Computed values

1. trigonal copper zinc indium oxide CuZn2InO4 (space group #164): r²SCAN total spin moment 0.00 μB/formula unit
2. orthorhombic tungsten copper aluminum silicide W2CuAl4Si (space group #25): r²SCAN total spin moment 0.00 μB/formula unit
3. rhombohedral platinum tungsten selenide PtWSe3 (space group #166): r²SCAN+rVV10 total spin moment 0.00 μB/formula unit
4. Cs3Rb3Ta2Te10 (space group P-62m): r²SCAN+rVV10 total spin moment 0.00 μB/formula unit
5. orthorhombic Ni-Pt-Zn compound Ni14PtZn (space group #38): r²SCAN total spin moment 9.83 μB/formula unit
6. hexagonal TaHfSc2KN5 (space group #194): r²SCAN+rVV10 total spin moment 0.00 μB/formula unit
7. CoCu3Ni3 (space group Imm2): r²SCAN (remark: another spin order may be lower) total spin moment 3.13 μB/formula unit
8. tetragonal lanthanum tin oxide La4Sn2O (space group #139): r²SCAN total spin moment 1.5 μB/formula unit